Computed values

Within N12, CuMnGaSe3 in P1 (remark: another spin order may be lower) is found to have a total magnetic moment per formula unit of 4.97 μB. Ca3Sb in P-3m1, #164 was studied in r2SCAN, where its total magnetic moment per formula unit equals 0.00 μB. MnRhCoSi in F-43m was studied in HSE06, where its total magnetic moment per formula unit equals 5.06 μB. cubic europium(II) fluoride was studied in r2SCAN (remark: the magnetic order is undecided), where its total magnetic moment per formula unit equals 7.00 μB. molybdenum(III) metaphosphate in Cc, #9 was studied in r2SCAN+U (remark: the magnetic order is undecided), where its total magnetic moment per formula unit equals 0.00 μB. Zr4NiPd in I422, #97 was studied in r2SCAN, where its total magnetic moment per formula unit equals 0.00 μB. Cu2MnSnTe4 in I-42m, #121 was studied in r2SCAN (remark: other calculations of this phase find no net moment), where its total magnetic moment per formula unit equals 4.98 μB. Within r2SCAN+rVV10, InGaAs2 in F-43m, #216 is found to have a total magnetic moment per formula unit of 0.00 μB. HoMoO4Cl in C2/m, #12 was studied in r2SCAN+rVV10 (remark: 4f moments left out), where its total magnetic moment per formula unit equals 0.00 μB. Within r2SCAN, Ba2ScF7 in Immm, #71 is found to have a total magnetic moment per formula unit of 0.00 μB. Within r2SCAN+U+rVV10, Ni2Mo3O11 in P-1, #2 is found to have a total magnetic moment per formula unit of 0.00 μB. Within r2SCAN, Sn2Ge2Te3 in R-3m is found to have a total magnetic moment per formula unit of 0.00 μB. Within r2SCAN, TmPdSn in Pnma (remark: 4f moments left out) is found to have a total magnetic moment per formula unit of 0.00 μB. LiRhCo2C in P4/mmm was studied in rSCAN (remark: another spin order may be lower), where its total magnetic moment per formula unit equals 3.24 μB. Within HSE06+D3, Mg3N2 in Ia-3 is found to have a total magnetic moment per formula unit of 0.00 μB. Within r2SCANh, Mg3Zn12GeSe16 in I-43m, #217 is found to have a total magnetic moment per formula unit of 0.00 μB. Within PBEsol, PuTl3 in Pm-3m, #221 is found to have a total magnetic moment per formula unit of 0.00 μB. Within r2SCAN, U4Os7Ge6 in Im-3m is found to have a total magnetic moment per formula unit of 7.33 μB. LiPt2Cu in P-3m1 was studied in r2SCAN, where its total magnetic moment per formula unit equals 0.00 μB. α-niobium dioxide was studied in r2SCAN+rVV10, where its total magnetic moment per formula unit equals 0.00 μB. HgMn4Cl8 in C2/m, #12 was studied in r2SCAN+U, where its total magnetic moment per formula unit equals 0.00 μB. Within r2SCAN0, strontium fluoride in Pnma, #62 is found to have a total magnetic moment per formula unit of 0.00 μB. Within HSE06, Ti3Rh in Fm-3m, #225 (remark: not the ground state; doubtful: the cells may be in different spin or electronic states, so their differences needn't come from the stated change) is found to have a total magnetic moment per formula unit of 3.07 μB. K5Ag3O4 in Fmm2, #42 was studied in r2SCAN, where its total magnetic moment per formula unit equals 0.00 μB. Within vdW-DF-cx, NaBiGe2Cl14 in P-31c is found to have a total magnetic moment per formula unit of 0.00 μB. Within r2SCAN, Zn3O in P-6m2 is found to have a total magnetic moment per formula unit of 0.00 μB. VNbO4 in Cmmm, #65 was studied in PBEsol (remark: other calculations of this phase find no net moment), where its total magnetic moment per formula unit equals 1.88 μB. K2NiF4-type strontium orthotitanate was studied in r2SCAN, where its total magnetic moment per formula unit equals 0.00 μB. Within HSE06+D3, AgCuCdSiTe4 in I-4, #82 is found to have a total magnetic moment per formula unit of 0.00 μB. Within r2SCAN, YSBr in Pmmn, #59 is found to have a total magnetic moment per formula unit of 0.00 μB. CuRhO2 in P3m1, #156 was studied in r2SCAN+U, where its total magnetic moment per formula unit equals 0.00 μB. Li2CaCrC2H2 in P6_3/mmc, #194 was studied in r2SCAN, where its total magnetic moment per formula unit equals 0.00 μB.